Computed values

| Crystal | Symmetry | Theory | Result |
|---|---|---|---|
| zinc-blende GaSb | F-43m | PBE | conventional cell volume 240.1 Å³; number of atoms in the cell 8 |
| Ag₅NO₄Se | P4/nmm | MACE-MPA-0 (machine-learned potential) | conventional cell volume (Z = 2) 339.8 Å³ |
| Y₂ScInN₄ | Pmmm | r2SCAN | conventional cell volume 107.7 Å³; number of formula units Z 1 |
| PbBiSbO₆ | P312 | r²SCAN-L | conventional cell volume (9 atoms) 139.5 Å³ |